| Crystal | Symmetry | System | Functional | Remark | Result |
|---|---|---|---|---|---|
| filled skutterudite Co4SnSb12 | - | - | r2SCAN | - | Vzz at the Co nucleus -1.67 ×10²¹ V/m²; electric field gradient asymmetry η at the cobalt nucleus 0.00; magnitude of the Co quadrupole coupling constant 17.0 MHz; highest Co NQR frequency 3.64 MHz; Vzz at the Sn nucleus 0.00 ×10²¹ V/m²; Vzz at the Sb nucleus -17.9 ×10²¹ V/m² |
| tetragonal Cs2(N3)I | P4/mbm | - | r²SCAN+rVV10 | - | elastic modulus c11 30.5 GPa; elastic modulus c12 12.0 GPa; elastic modulus c13 11.7 GPa; elastic modulus c33 25.9 GPa; elastic modulus c44 10.5 GPa; elastic modulus c66 9.0 GPa |
| cubic AgGaCr4Se8 | F-43m | - | r2SCAN | - | effective density of states in the valence band at 300 K 2.1e+20 per cm³; ΔE to next VB (same spin) 0.00 eV; energy distance to the opposite-spin VBM 0.01 eV |
| orthorhombic Li2HgSiSe4 | Aem2 | - | PBEsol | - | vL (polycrystal) 3.272 km s⁻¹; transverse wave speed cT in a polycrystalline solid 1.650 km s⁻¹; ΘD (elastic) 191.2 K |
| monoclinic RuAsTe | P21/c | Sb on the Te site, in the growth that favours it most | r²SCAN with HSE06 band edges | - | energy of defect formation with the Fermi level at the gap centre 0.11 eV |
| tetragonal ordered In0.25Ga0.25Al0.5N | P-42m | - | PET-MAD-S 1.6 (machine-learned potential) | - | average lattice thermal conductivity at 300 K 93.83 W/(m K); 300 K lattice thermal conductivity (LTC) transverse to the c axis 100.7 W/(m K); lattice contribution to the c-axis thermal conductivity at 300 K 80.05 W/(m K); κl,avg (300 K, no isotope scattering) 95.89 W/(m K) |
| monoclinic IGZO | P2/m | Ga-on-Zn antisite defect adjacent to N on the O site, an ordered alloy | r2SCAN | Ga_Zn–N_O(+4) may not be converged | (+/4+) level relative to the valence band maximum -0.57 eV |
| LaYInSn | Amm2 | - | r2SCAN | - | net magnetization 0.056 T; spin polarization at the Fermi level -1 % |